Simulation summary

r2SCAN+U predicts that Fe2Ti3V(PO4)6 in P1, #1 has a Bader volume averaged over Fe sites of 11.2 Å3, a Bader volume averaged over Ti sites of 7.2 Å3, a Bader volume averaged over V sites of 7.8 Å3, a Bader volume averaged over P sites of 2.8 Å3 and a Bader volume averaged over O sites of 15.3 Å3.

r2SCAN gives Na2PbP2O7 in P-1, #2 a Bader volume averaged over Na sites of 8.8 Å3, a Bader volume averaged over Pb sites of 21.8 Å3, a Bader volume averaged over P sites of 2.9 Å3 and a Bader volume averaged over O sites of 16.2 Å3.

r2SCAN gives LaPt2CuAl in I-4m2 a Bader volume averaged over La sites of 20.5 Å3, a Bader volume averaged over Pt sites of 26.9 Å3, a Bader volume averaged over Cu sites of 13.7 Å3 and a Bader volume averaged over Al sites of 7.4 Å3.

r2SCAN predicts that NiPt4Zn3 in I4/mmm, #139 has a Bader volume averaged over Ni sites of 10.2 Å3, a Bader volume averaged over Pt sites of 17.8 Å3 and a Bader volume averaged over Zn sites of 10.0 Å3.

r2SCAN gives Pd12Pt6Sn in R-3, #148 a Bader volume averaged over Pd sites of 14.6 Å3, a Bader volume averaged over Pt sites of 16.6 Å3 and a Bader volume averaged over Sn sites of 14.6 Å3.

r2SCAN+U predicts that ZnCr3(SO4)6 in R3, #146 has a Bader volume averaged over Zn sites of 8.4 Å3, a Bader volume averaged over Cr sites of 7.4 Å3, a Bader volume averaged over S sites of 3.4 Å3 and a Bader volume averaged over O sites of 14.9 Å3.

r2SCAN gives Li4P2S6 in P-3m1, #164 a Bader volume averaged over Li sites of 3.7 Å3, a Bader volume averaged over P sites of 11.1 Å3 and a Bader volume averaged over S sites of 29.2 Å3.

r2SCAN+U+rVV10 predicts that Tl5CoCl8 in I-4m2, #119 has a Bader volume averaged over Tl sites of 33.3 Å3, a Bader volume averaged over Co sites of 11.5 Å3 and a Bader volume averaged over Cl sites of 34.7 Å3.

r2SCAN+U+rVV10 predicts that Cr(SO4)2Cl in C2/m, #12 has a Bader volume averaged over Cr sites of 7.1 Å3, a Bader volume averaged over S sites of 3.5 Å3, a Bader volume averaged over Cl sites of 30.7 Å3 and a Bader volume averaged over O sites of 14.3 Å3.

r2SCAN gives CaAg2In in P63/mmc, #194 a Bader volume averaged over Ca sites of 14.3 Å3, a Bader volume averaged over Ag sites of 25.1 Å3 and a Bader volume averaged over In sites of 26.4 Å3.

r2SCAN+U gives Cu2MgV2O8 in C2/m, #12 a Bader volume averaged over Cu sites of 9.5 Å3, a Bader volume averaged over Mg sites of 4.7 Å3, a Bader volume averaged over V sites of 7.4 Å3 and a Bader volume averaged over O sites of 13.4 Å3.

r2SCAN+rVV10 gives LiBrO3 in P21, #4 a Bader volume averaged over Li sites of 3.1 Å3, a Bader volume averaged over Br sites of 16.0 Å3 and a Bader volume averaged over O sites of 18.0 Å3.

r2SCAN+rVV10 predicts that Tl4Pd3Cl10 in I-42d, #122 has a Bader volume averaged over Tl sites of 29.3 Å3, a Bader volume averaged over Pd sites of 18.8 Å3 and a Bader volume averaged over Cl sites of 25.9 Å3.

r2SCAN gives TlAlF4 in C2/c, #15 a Bader volume averaged over Tl sites of 26.0 Å3, a Bader volume averaged over Al sites of 3.0 Å3 and a Bader volume averaged over F sites of 13.2 Å3.

r2SCAN predicts that Sr10Nb5O14N5 in C2/m, #12 has a Bader volume averaged over Sr sites of 17.2 Å3, a Bader volume averaged over Nb sites of 10.6 Å3, a Bader volume averaged over O sites of 15.6 Å3 and a Bader volume averaged over N sites of 14.0 Å3.

r2SCAN gives Ta3V2Ru in P4/mmm, #123 a Bader volume averaged over Ta sites of 16.9 Å3, a Bader volume averaged over V sites of 12.2 Å3 and a Bader volume averaged over Ru sites of 18.6 Å3.

r2SCAN predicts that Ir4PtIn5 in P4/mmm has a Bader volume averaged over Pt sites of 20.6 Å3, a Bader volume averaged over Ir sites of 19.8 Å3 and a Bader volume averaged over In sites of 13.9 Å3.

r2SCAN+rVV10 gives C10H26Cl2MgN6O8 in P-1, #2 a Bader volume averaged over N sites of 13.8 Å3, a Bader volume averaged over H sites of 3.8 Å3, a Bader volume averaged over Mg sites of 4.5 Å3, a Bader volume averaged over C sites of 7.8 Å3, a Bader volume averaged over O sites of 17.9 Å3 and a Bader volume averaged over Cl sites of 34.3 Å3.

r2SCAN predicts that W2CrB2 in P4/mbm, #127 has a Bader volume averaged over W sites of 13.0 Å3, a Bader volume averaged over Cr sites of 9.4 Å3 and a Bader volume averaged over B sites of 8.7 Å3.

r2SCAN predicts that La12MgFe6 in Im-3, #204 has a Bader volume averaged over La sites of 30.3 Å3, a Bader volume averaged over Mg sites of 38.2 Å3 and a Bader volume averaged over Fe sites of 24.4 Å3.

r2SCAN gives AlOF in Pnma, #62 a Bader volume averaged over Al sites of 3.3 Å3, a Bader volume averaged over O sites of 14.6 Å3 and a Bader volume averaged over F sites of 12.9 Å3.

r2SCAN+rVV10 predicts that RbTlHgBr4 in P21/m, #11 has a Bader volume averaged over Rb sites of 28.6 Å3, a Bader volume averaged over Tl sites of 31.9 Å3, a Bader volume averaged over Hg sites of 25.2 Å3 and a Bader volume averaged over Br sites of 39.4 Å3.

r2SCAN gives PtCu6Au in P4/mmm, #123 a Bader volume averaged over Pt sites of 17.8 Å3, a Bader volume averaged over Cu sites of 11.0 Å3 and a Bader volume averaged over Au sites of 17.9 Å3.

r2SCAN predicts that Mg3RuPd2Ga3 in P-62m, #189 has a Bader volume averaged over Mg sites of 5.8 Å3, a Bader volume averaged over Ru sites of 22.1 Å3, a Bader volume averaged over Pd sites of 25.8 Å3 and a Bader volume averaged over Ga sites of 17.8 Å3.

r2SCAN+rVV10 gives Ag3Pt3Te8 in R-3m, #166 a Bader volume averaged over Ag sites of 23.4 Å3, a Bader volume averaged over Pt sites of 20.9 Å3 and a Bader volume averaged over Te sites of 30.8 Å3.

r2SCAN predicts that La4Sn2C in I4/mmm, #139 has a Bader volume averaged over La sites of 25.5 Å3, a Bader volume averaged over Sn sites of 51.0 Å3 and a Bader volume averaged over C sites of 18.1 Å3.

r2SCAN gives RaNiH6 in R-3m, #166 a Bader volume averaged over Ra sites of 30.2 Å3, a Bader volume averaged over Ni sites of 11.9 Å3 and a Bader volume averaged over H sites of 8.8 Å3.

r2SCAN gives Y3Zn9Al2 in Immm, #71 a Bader volume averaged over Y sites of 16.0 Å3, a Bader volume averaged over Zn sites of 18.9 Å3 and a Bader volume averaged over Al sites of 14.8 Å3.

r2SCAN+rVV10 predicts that CeS2I2 in C2/m, #12 has a Bader volume averaged over Ce sites of 19.0 Å3, a Bader volume averaged over S sites of 28.5 Å3 and a Bader volume averaged over I sites of 47.0 Å3.

r2SCAN predicts that Sr2ScTiO6 in C2/m has a Bader volume averaged over Sr sites of 16.3 Å3, a Bader volume averaged over Sc sites of 7.9 Å3, a Bader volume averaged over Ti sites of 6.6 Å3 and a Bader volume averaged over O sites of 13.5 Å3.

r2SCAN gives Dy2Mo3O10(SeO3)2·H2O in P21/m, #11 a Bader volume averaged over Dy sites of 13.2 Å3, a Bader volume averaged over Mo sites of 9.1 Å3, a Bader volume averaged over H sites of 1.7 Å3, a Bader volume averaged over Se sites of 15.2 Å3 and a Bader volume averaged over O sites of 14.7 Å3.

r2SCAN gives La3Co4Zn2 in C2/m, #12 a Bader volume averaged over La sites of 24.1 Å3, a Bader volume averaged over Co sites of 17.6 Å3 and a Bader volume averaged over Zn sites of 18.2 Å3.